Calculations on NdSc3O8 in Cm, No. 8 with HSE06 yield an average electron effective mass of 1.78 m₀.
Calculations on CaCuO2 in Pnma, No. 62 with r2SCAN+U yield a shortest Cu–O distance of 1.94 Å and a shortest Ca–O distance of 2.36 Å.
Calculations on EuAl2Si2O8 in P-3, No. 147 with r2SCAN+U yield an avg. spin mag. moment per Eu (own + induced) of 6.99 Bohr magnetons.
With r2SCAN+U+rVV10, we obtain for TlMnGe2Br8 in P-1, No. 2 a spontaneous magnetization of 0.13 T.
Calculations on a neutral V(P) center (site 1 of 2) in Al3N2P in Cm, No. 8 (36-atom cell, μi = μi(pure element)) with r2SCAN yield an energy of formation of 2.00 eV.
Calculations on CoPtS4 in C2/m, No. 12 with r2SCAN+rVV10 yield a ρλ figure of merit along the worst transport axis of 44.1 ×10⁻¹⁶ Ω m².
With r2SCAN+rVV10 with HSE06 band edges, we obtain for a Li(Cd) center in Cu2CdSnTeSe3 in Cm, No. 8 (optimal growth conditions for forming the defect) (remark: further charges may be stable) a formation energy E_f of the defect with charge -1 for a Fermi level at the top of the valence band of 0.58 eV.
Calculations on Ba2ZrRuO6 in Fm-3m, No. 225 with r2SCAN yield a single-crystal elastic constant C11 of 321 GPa, a single-crystal elastic constant C12 of 99.8 GPa and a single-crystal elastic constant C44 of 80.4 GPa.
Calculations on Hf6CP2 in P2_1/c, No. 14 with r2SCAN yield a V/N of 17.6 Å³/atom.
With r2SCAN, we obtain for La3ScO6 in Ia-3, No. 206 a bulk modulus of 124 GPa.
With r2SCAN, we obtain for RhAg2Zn5 in I4/mmm, No. 139 a Drude plasma frequency of 6.41 eV, a square root of the mean-square Fermi velocity of 9.34 ×10⁵ m/s, a resistivity–mean free path product (ρλ) of 11.5 ×10⁻¹⁶ Ω m², a minimum plasma frequency of 4.96 eV, a max. plasma freq. of 7.02 eV and a best-axis ρλ of 9.71 ×10⁻¹⁶ Ω m².
With r2SCAN, we obtain for the (11-20) facet of Na6WN4 in P6_3mc, No. 186 a surface energy per unit area of 0.58 J/m^2.
Calculations on Fr2NaCdF6 in Fm-3m, No. 225 with r2SCAN yield a bare Drude plasma energy of 0.67 eV, a lowest plasmon energy of 0.50 eV, a width of the transparent window on the high-energy side of the plasmon of 0.09 eV, a plasmonic FOM (−Re ε/Im ε) at 633 nm of 0.08, a solar absorptance of an opaque sample of 87 % and a visible transmittance T_vis at a film thickness of 10 nm of 86 %.
With PBEsol, we obtain for ZnSnO3 in R-3c an average electron effective mass of 0.17 m₀.
With HSE06, we obtain for Hg2ZnS3 in Cmc2_1, No. 36 a theoretical electronic band gap of 1.29 eV.
Calculations on NbAl in Cmmm, No. 65 with LDA yield a DOS within ~0.2 eV of EF of 0.456 states/eV per atom and an average vF of 5.591 10⁵ m/s.
Calculations on Li2PaSnCl8 in P-1, No. 2 with r2SCAN+rVV10 yield a protactinium site moment of 0.92 Bohr magnetons.
Calculations on InGa7Sb8 in F-43m, No. 216 with r2SCAN+rVV10 (remark: may be too low, without LO-TO splitting) yield a highest phonon frequency ω_max of 225 cm⁻¹.
With r2SCAN, we obtain for YCuAu in P-6m2, No. 187 a V/N of 20.0 Å³/atom.
Calculations on LaY2Ga4 in Immm with r2SCAN yield a bulk modulus of 72 GPa.
Calculations on the (110) surface of Y5Au4Al in P4/mmm (10.1 Å film) with WC (remark: doubtful) yield a DOS within ~0.2 eV of EF of 0.803 states/eV per atom.
Calculations on the (12-3) facet of NaSr4GaAs2Te3 in P2_1/c, No. 14 with r2SCAN+rVV10 yield a surface energy per unit area of 0.43 J/m^2.
With r2SCAN, we obtain for Gd4PdGa12 in Im-3m, No. 229 an average partial charge on gadolinium by Bader partitioning of 1.39 e, an average partial charge on palladium by Bader partitioning of -0.83 e and an average partial charge on gallium by Bader partitioning of -0.39 e.
Calculations on V2MnRh3 in Cmmm, No. 65 with r2SCAN yield a mean V Bader volume of 9.8 Å3, a mean Mn Bader volume of 10.7 Å3 and a mean Rh Bader volume of 17.1 Å3.
Calculations on Sr2Ca6Ni in Fm-3m, No. 225 with r2SCAN yield an interband imaginary permittivity ε″ at 3 eV of 2.9 and an interband imaginary permittivity ε″ at 5 eV of 1.9.
Calculations on K2ZrCl3F3 in P-3, No. 147 with r2SCAN yield a V/N of 24.5 Å³/atom.
Calculations on Mg8Ni3Mn2O13 in P1, No. 1 with r2SCAN yield a bulk modulus of 176 GPa.
With HSE06 + SOC, we obtain for conduction-band electrons in Ba2Ca2P2O in I4/mmm, No. 139 a S (900 K, doping 1e+18 cm⁻³) of -511 uV/K, a S (900 K, doping 1e+19 cm⁻³) of -318 uV/K and a S (900 K, doping 1e+20 cm⁻³) of -144 uV/K.
Calculations on the t-ZrO2(001)/tetragonal BaTiO3(100) heterojunction with r2SCAN+rVV10 with HSE06 band edges yield a band offset VBM(ZrO2) − VBM(BaTiO3) of -0.99 eV and a band offset CBM(ZrO2) − CBM(BaTiO3) of 1.42 eV.
Calculations on Nb4PtC2 in Cmcm, No. 63 with r2SCAN yield a mean Nb Bader volume of 13.1 Å3, a mean Pt Bader volume of 23.1 Å3 and a mean C Bader volume of 11.9 Å3.
Calculations on SmPaGe2O8 in I-4m2 with r2SCAN yield an electron effective mass me* along the c direction of 15 m₀.
Calculations on LaYO3 (lanthanum yttrium oxide) in Imma, No. 74 with mBJ yield a reciprocal of the direction-averaged inverse hole effective mass of 1.481 m₀.